Simulation summary

Ga3P2As [#44] by PBE+D3 -> unit-cell volume (Z = 2) 257.3 Å³
In2GaP2Sb [Imm2] by DFT (PBEsol) -> unit-cell volume (12 atoms) 314.8 Å³
YCu5O4 [#13] by r²SCAN+rVV10 -> unit-cell volume 261.0 Å³, number of formula units Z 2, volume per atom 13.05 Å³
alpha-LiGaO2 [#166] by r2SCAN meta-GGA -> unit-cell volume (hexagonal axes) 105.8 Å³, number of atoms in the cell 12, volume per atom 8.820 Å³